With HSE, we obtain for O5 Ta2 (space group No. 59) a unit-cell volume of 192.8 Å³ and a number of atoms in the cell of 14.